DFT results

When Ba2Mg6Si3 (P-62m, hexagonal) is calculated with r²SCAN, the energy above the convex hull is 49 meV per atom, the cohesive energy of the solid is 2.85 eV per atom, the D(EF) is 0.39 per eV per atom, the unrenormalised electronic heat capacity coefficient is 10.2 mJ/(mol K²) and the crystal density is 2.93 g/cm^3.